AuAg12In2Sn (P4mm), neutral Ag vacancy (site 8 of 8), 32-atom cell
functional: GGA-PBEsol
DOS within ~0.4 eV of E_F: 0.307 states/eV per atom

CuCNS (P63mc), Zr substituting for Cu, 1 in 8
functional: r²SCAN
remark: doubtful
maximum site-projected spin moment: 0.816 Bohr magnetons

KSbB2O6 (Cc)
functional: r²SCAN
B_0: 62 GPa

Ba3NaO6Sb (R-3c, no. 167)
functional: r²SCAN
density of states effective mass for electrons: 0.45 mₑ
CB effective density of states at 300 K: 7.5e+18 cm⁻³
gap to the next-higher conduction band: 0.70 eV
valence-band hole effective mass: 3.3 mₑ
effective hole mass for density of states calculations: 6.1 mₑ
effective density of states for holes at T = 300 K: 3.8e+20 cm⁻³

Zn2(BO3)(OH)·H2O (P1, no. 1)
functional: r2SCAN+rVV10 shifted to the HSE06 gap
RI (long-wavelength limit): 1.55
ε_inf: 2.40
optical constant n at 589 nm: 1.56
long-wavelength refractive-index anisotropy: 0.073
optical birefringence at 589 nm: 0.076
Abbe number (ν_d): 60

Ba2CoO6Pa (Fm-3m, no. 225)
functional: r2SCAN+U
mean atoms-in-molecules (AIM) charge on Ba: 1.57 e
mean atoms-in-molecules (AIM) charge on Co: 1.53 e
mean atoms-in-molecules (AIM) charge on Pa: 2.81 e
mean atoms-in-molecules (AIM) charge on O: -1.25 e

Ba4BiScTi4O15 (Cmmm)
functional: r2SCAN shifted to the HSE06 gap with spin–orbit coupling
RI (long-wavelength limit): 2.37
ε_inf: 5.62
optical constant n at 589 nm: 2.49
long-wavelength refractive-index anisotropy: 0.017
optical birefringence at 589 nm: 0.019
Abbe number (ν_d): 14

AgGa2AsSe2 (I-4m2)
functional: Boltzmann equation in r2SCAN
Wigner coherence term as a fraction of the total lattice thermal conductivity at 300 K (r2SCAN, Boltzmann transport): 5.54 %
ratio of maximum to minimum directional lattice thermal conductivity at 300 K from the Boltzmann transport equation with the r2SCAN functional: 2.79
lattice thermal conductivity along the least conductive direction at 300 K (BTE, r2SCAN): 0.87 W m⁻¹ K⁻¹
⟨Γ/ω⟩ (phonon BTE, r2SCAN, 300 K): 3.62 %
direction-averaged lattice contribution to the thermal conductivity at 300 K from Boltzmann transport theory at the r2SCAN level: 1.92 W m⁻¹ K⁻¹

AgPtF5 (C2/c)
functional: r²SCAN
elastic stiffness C11: 66.9 GPa
elastic stiffness C12: 21.3 GPa
elastic stiffness C13: 46.3 GPa
elastic stiffness C22: 40.7 GPa
elastic stiffness C23: 23.9 GPa
elastic stiffness C33: 75.8 GPa

GeV2I6 (C2/m)
functional: r2SCAN+U+rVV10
NN V–I separation: 2.87 Å
NN Ge–I separation: 2.98 Å

Se4V (C2/c, no. 15)
functional: r2SCAN+rVV10
average phonon frequency ⟨ω⟩: 171 cm⁻¹
Debye characteristic temperature from the first moment of the phonon spectrum: 328 K
largest phonon DOS gap: 77 cm⁻¹
E_ZPE: 31.8 meV per atom
specific heat c_v at 298 K: 0.316 J/g·K

Li3P7 (P212121, no. 19), point defect O(P), 4a site at (0.03, 0.93, 0.23)
functional: HSE
remark: further charges may be stable
charge-state transition level (+/−) referenced to the VBM: 1.02 eV
charge-state transition level (+/−) under the CBM: 1.51 eV

HfSiO4 (I41/amd), N on O's site next to N on O's site
functional: r²SCAN
lowest energy found relative to the nearest-neighbour configuration for defects 3.36 Å apart in charge state -2: -0.14 eV
lowest energy found relative to the nearest-neighbour configuration for defects 4.03 Å apart in charge state -2: 0.04 eV
lowest energy found relative to the nearest-neighbour configuration for defects 4.14 Å apart in charge state -2: -0.15 eV
lowest energy found relative to the nearest-neighbour configuration for defects 4.19 Å apart in charge state -2: 0.06 eV
lowest energy found relative to the nearest-neighbour configuration for defects 4.53 Å apart in charge state -2: -0.15 eV
lowest energy found relative to the nearest-neighbour configuration for defects 4.9 Å apart in charge state -2: -0.12 eV

CoHf4Ru (I422, no. 97)
functional: PET-OMat-S (machine-learned potential)
G_VRH: 15.14 GPa
VRH-averaged elastic modulus E: 43.67 GPa
elastic modulus C11: 177.5 GPa
elastic modulus C12: 142.8 GPa
elastic modulus C13: 93.13 GPa
elastic modulus C33: 150.8 GPa

ordered FeSe0.5S1.5 (Pm, no. 6)
functional: r²SCAN
energy separation between the two highest valence bands: 0.14 eV

ordered Sc0.2Al0.8N (Imm2, no. 44)
functional: GGA-PBEsol
B_0: 187 GPa